Sc2Ir5SiB2 (P4/mbm, tetragonal) / r2SCAN meta-GGA / optical absorption per unit volume of a small spherical particle in water between 400 and 700 nm 9.5 μm²/μm³ / optical absorption per unit volume of a small spherical particle in water between 700 and 1350 nm 5.3 μm²/μm³
yttrium iridium gold telluride Y6Ir2AuTe3 (C2/m, monoclinic) / r2SCAN+rVV10 / optical absorption per unit volume of a small spherical particle in water between 400 and 700 nm 12 μm²/μm³ / optical absorption per unit volume of a small spherical particle in water between 700 and 1350 nm 11 μm²/μm³
LaY2Zr intermetallic (R3m, rhombohedral) / r2SCAN meta-GGA / optical absorption per unit volume of a small spherical particle in water between 400 and 700 nm 16 μm²/μm³ / optical absorption per unit volume of a small spherical particle in water between 700 and 1350 nm 4.9 μm²/μm³
V5CoIr4 (P4/mmm) / r2SCAN meta-GGA / optical absorption per unit volume of a small spherical particle in water between 400 and 700 nm 7.6 μm²/μm³ / optical absorption per unit volume of a small spherical particle in water between 700 and 1350 nm 4.0 μm²/μm³
Hf2FeGa (P4/mmm) / r2SCAN meta-GGA / optical absorption per unit volume of a small spherical particle in water between 400 and 700 nm 10 μm²/μm³ / optical absorption per unit volume of a small spherical particle in water between 700 and 1350 nm 4.4 μm²/μm³
Ag4Au5Zn (P4/mmm) / r2SCAN meta-GGA / optical absorption per unit volume of a small spherical particle in water between 400 and 700 nm 33 μm²/μm³ / optical absorption per unit volume of a small spherical particle in water between 700 and 1350 nm 1.0 μm²/μm³
Pd9Au2Sn intermetallic (P4/mmm, tetragonal) / r2SCAN meta-GGA / optical absorption per unit volume of a small spherical particle in water between 400 and 700 nm 19 μm²/μm³ / optical absorption per unit volume of a small spherical particle in water between 700 and 1350 nm 3.9 μm²/μm³
SrSc2Ga4 intermetallic (Immm, orthorhombic) / r2SCAN meta-GGA / optical absorption per unit volume of a small spherical particle in water between 400 and 700 nm 17 μm²/μm³ / optical absorption per unit volume of a small spherical particle in water between 700 and 1350 nm 6.6 μm²/μm³
YbAuIn2 intermetallic (Cmcm, orthorhombic) / r2SCAN meta-GGA / optical absorption per unit volume of a small spherical particle in water between 400 and 700 nm 12 μm²/μm³ / optical absorption per unit volume of a small spherical particle in water between 700 and 1350 nm 5.0 μm²/μm³
Sc4Pt2Zn3 (P-3m1) / r2SCAN meta-GGA / optical absorption per unit volume of a small spherical particle in water between 400 and 700 nm 24 μm²/μm³ / optical absorption per unit volume of a small spherical particle in water between 700 and 1350 nm 4.6 μm²/μm³
hafnium iron silicide Hf2FeSi2 (P4/mbm, tetragonal) / r2SCAN meta-GGA / optical absorption per unit volume of a small spherical particle in water between 400 and 700 nm 13 μm²/μm³ / optical absorption per unit volume of a small spherical particle in water between 700 and 1350 nm 5.5 μm²/μm³
strontium copper gallium silicide SrCuGaSi2 (I-4m2, tetragonal) / r2SCAN meta-GGA / optical absorption per unit volume of a small spherical particle in water between 400 and 700 nm 10 μm²/μm³ / optical absorption per unit volume of a small spherical particle in water between 700 and 1350 nm 6.6 μm²/μm³
CaMg14Hf intermetallic (P4/mmm, tetragonal) / r2SCAN meta-GGA / optical absorption per unit volume of a small spherical particle in water between 400 and 700 nm 11 μm²/μm³ / optical absorption per unit volume of a small spherical particle in water between 700 and 1350 nm 2.6 μm²/μm³
Sc4PdAgZn2 intermetallic (R-3m, rhombohedral) / r2SCAN meta-GGA / optical absorption per unit volume of a small spherical particle in water between 400 and 700 nm 23 μm²/μm³ / optical absorption per unit volume of a small spherical particle in water between 700 and 1350 nm 11 μm²/μm³
La4SbS3 (Pmmm, orthorhombic) / r2SCAN+rVV10 / optical absorption per unit volume of a small spherical particle in water between 400 and 700 nm 18 μm²/μm³ / optical absorption per unit volume of a small spherical particle in water between 700 and 1350 nm 24 μm²/μm³
Cu5Ga6 intermetallic (Immm, orthorhombic) / r2SCAN meta-GGA / optical absorption per unit volume of a small spherical particle in water between 400 and 700 nm 7.6 μm²/μm³ / optical absorption per unit volume of a small spherical particle in water between 700 and 1350 nm 2.1 μm²/μm³